DFT results

| compound | symmetry | system | functional | remark | average volume per atom [Å^3/atom] |
|---|---|---|---|---|---|
| triclinic Al2 Mg1 O6 Ti1 | P1, #1 | - | r2SCAN | - | 10 |
| SrAg2S2 | P-3m1 | - | rSCAN | - | 22 |
| rhombohedral Al2 As5 In6 Sb3 | R3m, #160 | - | r2SCAN | - | 29 |
| triclinic Ga4 Pt1 Rh7 | P1̄, #2 | - | r2SCAN | - | 14 |
| monoclinic Al2 K3 Mn5 O14 | Cm, #8 | - | r2SCAN+rVV10 | - | 13 |
| delta-Pd₂Al₃ | P3̄m1, #164 | -2% [11̄00] uniaxial strain | r2SCAN | - | 16 |
| orthorhombic As1 S3 Tl1 | Immm, #71 | - | r2SCAN+rVV10 | - | 25 |
| rhombohedral Pb1 Sn1 Te2 | R3̄m, #166 | - | rev-vdW-DF2 | - | 34 |
| Hf3PtSe8 | P-3m1 | - | rVV10 | - | 25 |
| orthorhombic C1 Hf3 N3 Nb1 | Amm2, #38 | -0.5% (001) biaxial strain | HSE06 | - | 11 |
| triclinic Hg2 Mn1 S2 Se2 Zn1 | P1, #1 | +3% (001) biaxial strain | MACE-MPA-0 (machine-learned potential) | - | 27 |
| Ru3Al2Sn | P4/mmm | - | r2SCAN | - | 14 |
| tetragonal Al1 As1 Hf2 Ni2 | I4̄2d, #122 | +1% [001] uniaxial strain | MACE-MPA-0 (machine-learned potential) | - | 17 |
| orthorhombic As1 W1 | Cmcm, #63 | - | r2SCAN | - | 16 |
| rhombohedral Cd2 Mg1 O5 Zn2 | R3m, #160 | +2% (101̄0) biaxial strain | r2SCAN | - | 14 |
| monoclinic ordered Sn₀.₅Ge₀.₅ | Cm, #8 | - | PBEsol | - | 27 |
| orthorhombic Au2 Se3 Si1 | Cmc2₁, #36 | - | HSE06 | doubtful: it relaxed to a cell whose proportions differ from the given one's by over 8% | 30 |
| tetragonal Co1 Ni2 Pd1 | P4/mmm, #123 | - | r2SCAN | - | 12 |
| monoclinic K3 Mo1 O6 Sr2 | C2/m, #12 | - | r2SCAN+U | - | 16 |
| Fe2Co7Ni | C2/m | - | r2SCAN | - | 11 |
| Cs4RbKBi2 | P-62m | - | r2SCAN | - | 55 |
| CaScAl4 | F-43m | - | r2SCAN | - | 19 |
| InGa2Al3Sb6 | P3m1 | at 1 GPa | r2SCAN+D3(BJ)+SOC | - | 29 |
| InPS2Se2 | P1 | - | HSE06 | - | 27 |
| AgAlPbO4 | I-4 | - | PBEsol | - | 16 |
| Ti3Pt3GeSi2 | Imm2 | - | r2SCAN | - | 17 |
| triclinic As4 Cs4 Cu3 Ni1 | P1, #1 | - | PET-OMat-S (machine-learned potential) | - | 32 |
| trigonal Ge1 O8 Sr1 V2 | P3̄, #147 | - | r2SCAN | - | 14 |
| ZrAl2Si | I-4m2 | - | r2SCAN | - | 16 |
| tetragonal As4 Au3 Pd1 Sr2 | P4̄m2, #115 | - | r2SCAN | - | 22 |
| monoclinic K1 Na1 O4 Zn3 | Cm, #8 | - | r2SCAN | - | 13 |
| rhombohedral Nb3 Ta2 Ti1 | R3̄m, #166 | - | PET-OMat-S (machine-learned potential) | - | 18 |